First-principles data

We ran r2SCAN meta-GGA on ordered Mg0.2Hg0.6Zn0.2Te in #160 (remark: doubtful: differences from other cells or methods may come from unequal k-meshes, smearings or other settings; without LO-TO splitting) and found that its ω_max(Γ) is 261 cm⁻¹.

When intermetallic Zr2Ga3 in #63 is calculated with DFT (PBEsol) (remark: without LO-TO splitting), the ω_max(Γ) is 313 cm⁻¹.

We ran r2SCAN+U on Cu2NiGeO4 in #10 (remark: without LO-TO splitting) and found that its ω_max(Γ) is 738 cm⁻¹.

We ran PET-OMat-S (machine-learned potential) on CdCuVO4 (cadmium copper vanadium oxide) in #8 (remark: without LO-TO splitting) and found that its ω_max(Γ) is 746 cm⁻¹.

When palladium monotelluride in #225 (+0.5% equibiaxial strain in (001)) is calculated with DFT (PBEsol) (remark: without LO-TO splitting), the ω_max(Γ) is 149 cm⁻¹.

When Li3InAl2S6 (lithium indium aluminum sulfide) in #82 (in the Li3InAl2Se6 lattice) is calculated with DFT (PBEsol) (remark: without LO-TO splitting), the ω_max(Γ) is 432 cm⁻¹.

We ran r2SCAN+rVV10 on ZrSnSe4 (zirconium tin selenide) in #44 (remark: without LO-TO splitting) and found that its ω_max(Γ) is 292 cm⁻¹.

We ran HSE06 hybrid DFT on YScO4 in Cm (at 9 GPa) (remark: without LO-TO splitting) and found that its ω_max(Γ) is 1043 cm⁻¹.